Computed values

compound & symmetry & theory & result \\
\hline
SiC & P3m1 & Tersoff (force field) & conventional cell volume 103.6 Å³; number of formula units Z 5 \\
Sc4H11F & Cm & r2SCAN meta-GGA & cell volume (32 atoms) 247.1 Å³ \\
Y2Rh2Zn & Immm & r²SCAN+D3(BJ) & unit-cell volume 194.7 Å³; number of formula units Z 2; volume per atom 19.47 Å³ \\
MgIrZn2 & Fmmm & GGA-PBEsol & unit-cell volume 227.4 Å³; number of atoms in the cell 16; volume per atom 14.21 Å³ \\